Compound  Space group  Method  Remark  Magnetic moment [μB/formula unit]
tetragonal GdYO2Br2  P4mm, #99  r2SCAN+rVV10  -  0.00
tetragonal GaZr2SbTe2  P-4m2, #115  r2SCAN  -  0.00
orthorhombic V12Sn3Bi  Pmmm, #47  r2SCAN  -  0.00
zinc-blende CoO  F-43m  r2SCAN+rVV10  -  0.00
tetragonal PaOSe  P4/nmm, #129  r2SCAN  -  0.95
trigonal tin disulfide (SnS2)  P-31c, #163  r2SCAN+rVV10  -  0.00
cubic CdCoAl4O8  F-43m, #216  LDA  another spin order may be lower  3.00
orthorhombic SrSmGa3O7  Cmm2, #35  HSE06  4f moments left out  0.00
rhombohedral Y3MnRh5  R-3, #148  PBE  -  0.00
tetragonal OsIr3Al4  P4/mmm, #123  r2SCAN  -  0.00
FeScF6  Fm-3m  r2SCAN+U  -  0.00
monoclinic V3SnO8  P2, #3  LDA  -  2.93
rhombohedral Sc3Zr3N2S4  R3m, #160  r2SCAN  -  0.00
monoclinic RaBa5Ta36O96  C2, #5  r2SCAN  -  0.00
TlSc2PS2  P-3m1  rev-vdW-DF2  -  0.00
hexagonal CuAuAl2O4  P-6m2, #187  r2SCAN  -  0.00